Task: estimate the GFN1-xTB (tight binding) result for Al5B2P5As2 [Imm2, #44].
Answer: unit-cell volume 523.9 Å³, number of atoms in the cell 28 and volume per atom 18.71 Å³

Q: What does MACE-MPA-0 (machine-learned potential) give for PtPd3Ge4 [Pm, #6]?
A: The unit-cell volume (Z = 1) is 132.6 Å³.

Q: What does r2SCAN give for RbLi2As [Fm-3m, #225]?
A: The volume of the conventional unit cell (Z = 4) is 346.1 Å³.

Q: What does r2SCAN give for Cd2Zn4S5Se [P3m1, #156]?
A: The unit cell volume is 263.3 Å³, the number of formula units Z is 1 and the volume per atom is 21.94 Å³.

Q: What does r2SCAN give for RhAl2 [I4/mmm, #139]?
A: The unit cell volume (6 atoms) is 83.76 Å³.

Q: What does r2SCAN+rVV10 give for Ag2BeSnSe4 [I-4]?
A: The volume of the unit cell is 385.8 Å³ and the number of formula units Z is 2.

Q: What does PBEsol give for Ti3RhPt2 [P4/mmm, #123]?
A: The unit-cell volume is 88.84 Å³ and the number of formula units Z is 1.

Task: estimate the MACE-MPA-0 (machine-learned potential) result for SnGeO3 [Cmcm, #63].
Answer: cell volume (Z = 4) 290.3 Å³

Task: estimate the r2SCAN result for W2Ni3Ir4 [C2/m, #12].
Answer: unit cell volume 240.3 Å³ and number of formula units Z 2

Q: What does rev-vdW-DF2 give for Ga2SbCl [P-6m2, #187]?
A: The unit cell volume is 227.3 Å³ and the number of formula units Z is 2.

Q: What does PET-OMAD-S (machine-learned potential) give for ordered Cd0.6Zn0.4S0.6Se0.4 [R3m, #160]?
A: The unit cell volume (hexagonal axes, 30 atoms) is 713.0 Å³.

Q: What does PBEsol give for WCo4NiSi9 [R3m]?
A: The unit cell volume (hexagonal axes, Z = 3) is 580.5 Å³.

Q: What does PBE+D3(BJ) give for ordered Bi2Se1.5STe0.5 [Cm, #8]?
A: The unit cell volume (20 atoms) is 564.2 Å³.

Task: estimate the HSE06 result for Sr6Lu17AuO32 [Pm, #6].
Answer: unit cell volume 773.9 Å³ and number of atoms in the cell 56

Task: estimate the r2SCAN+rVV10 result for Na2Ba(O2)(SO4) [Cmc21, #36].
Answer: unit cell volume 561.6 Å³ and number of formula units Z 4

Task: estimate the r2SCAN result for Mo8Mn [I4/mmm, #139].
Answer: cell volume 277.6 Å³ and number of atoms in the cell 18